Calculations on K2AgSb (space group Cmcm) (uniaxial ε_[100] = -2.25%, ε⊥ = 0) with HSE06 yield a computed band gap of 1.67 eV.